First-principles data

| Formula | Space group | Case | experimental value | Theory | Result |
|---|---|---|---|---|---|
| CsNpPo2 | P63/mmc | - | - | r2SCAN+rVV10 | electron band mass 0.61 m_e |
| ZnIn2Se2S2 | P1, No. 1 | - | - | HSE06 | ion-clamped dielectric constant 5.94; refractive index (RI) 2.44; linear birefringence 0.032; electronic zero-frequency reflectivity R(0) 0.175; α_el 26.2 Å³ per formula unit |
| Lu2Co(SO4)2(TeO3)2 | P-1, No. 2 | - | - | r2SCAN+U | mean on-site force constant Φ_ii of Lu 231 N/m; mean on-site force constant Φ_ii of Co 192 N/m; mean on-site force constant Φ_ii of Te 490 N/m; mean on-site force constant Φ_ii of S 1233 N/m; mean on-site force constant Φ_ii of O 307 N/m |
| Zn2In2S5 | R3m, No. 160 | r2SCAN+rVV10 optimized structure | band gap = 2.65 eV (IIIa, 77 K, direct, E perpendicular to c, reflection) | HSE06 | calculated smallest direct band-gap energy E_g,dir 0.86 eV |